film of NaCl(100) [Fm-3m] on Si(111) [Fd-3m], lattice match 4 / r2SCAN+rVV10 / shortest distance across 2.30 Å
film of ZrSi2(010) [Cmcm] on BaTe(100) [Fm-3m] / r2SCAN+rVV10 / shortest distance across 3.02 Å
film of TaS2(0001) [P6_3/mmc] on MoTe2(0001) [P6_3/mmc] / r2SCAN+rVV10 / shortest distance across 3.52 Å / interface dipole 1.31 eV
film of FeAl3Si2(001) [Pbcn] on BiInO3(110) [Pna2_1] / r2SCAN+rVV10 / shortest distance across 1.76 Å / interface dipole 1.41 eV
film of YSi(111) [Cmcm] on SiGe(110) [F-43m] / r2SCAN+rVV10 / shortest distance across 2.42 Å / interface dipole -1.38 eV
film of Ag(110) [Fm-3m] on BaMg2P2(10-11) [P-3m1], lattice match 3 / r2SCAN+rVV10 / shortest distance across 2.51 Å / interface dipole 1.52 eV
film of C(110) [Fd-3m] on InSe(0001) [P-6m2] / r2SCAN+rVV10 / shortest distance across 3.11 Å
film of NbAs(001) [I4_1md] on Li(100) [Im-3m] / r2SCAN+rVV10 / shortest distance across 2.50 Å
Pm-3m PrHg(100) on Fd-3m ZnGa2O4(100) / r2SCAN+rVV10 / shortest distance across 2.24 Å
film of Ti2GaN(0001) [P6_3/mmc] on Ga2Se3(010) [Cc] / r2SCAN+rVV10 / shortest distance across 2.46 Å / interface dipole 0.40 eV
Pnma SrZnO2(100) on Fd-3m Si(111), fit 2 / r2SCAN+rVV10 / shortest distance across 1.62 Å
film of Cu3TaTe4(100) [P-43m] on BaSnO3(100) [Pm-3m] / r2SCAN+rVV10 / shortest distance across 1.89 Å
film of AgLaOS(001) [P4/nmm] on ZnGa2O4(100) [Fd-3m] / r2SCAN+rVV10 / shortest distance across 2.28 Å / interface dipole -0.58 eV
film of Na(110) [Im-3m] on AlInN2(010) [Pmc2_1] [wurtzite (10-10)] / r2SCAN+rVV10 / shortest distance across 2.47 Å / interface dipole -1.46 eV
film of NbIr3(110) [Pm-3m] on YNiSb(110) [F-43m] / r2SCAN+rVV10 / shortest distance across 2.45 Å / interface dipole 1.01 eV
film of TiN(100) [Fm-3m] on HfSiO4(110) [I4_1/amd] / r2SCAN+rVV10 / shortest distance across 2.15 Å / interface dipole -1.07 eV
film of Ni3Ge(110) [Pm-3m] on ScPdSb(110) [F-43m] / r2SCAN+rVV10 / shortest distance across 2.45 Å / interface dipole 0.06 eV
film of TaP(101) [I4_1md] on TiO2(101) [I4_1/amd] / r2SCAN+rVV10 / shortest distance across 1.65 Å / interface dipole -0.56 eV
film of C(0001) [P6_3/mmc] on Y6WO12(10-11) [R-3] / r2SCAN+rVV10 / shortest distance across 2.99 Å / interface dipole -0.480 eV
film of Pd20Te7(10-11) [R-3] on Cu2MgSiS4(110) [Pmn2_1], lattice match 2 / r2SCAN+rVV10 / shortest distance across 2.36 Å / interface dipole 0.0567 eV
film of CoB(210) [Pnma] on MoO3(100) [Pnma] / r2SCAN+rVV10 / shortest distance across 1.82 Å / interface dipole -1.24 eV
film of Al(110) [Fm-3m] on InSe(0001) [P6_3/mmc] / r2SCAN+rVV10 / shortest distance across 2.87 Å / interface dipole -0.0806 eV
film of YSi2(103) [I4_1/amd] on BP(110) [F-43m] / r2SCAN+rVV10 / shortest distance across 1.97 Å / interface dipole -1.23 eV
film of Th(111) [Fm-3m] on Y2Si2O7(010) [C2/m] / r2SCAN+rVV10 / shortest distance across 2.35 Å / interface dipole 2.24 eV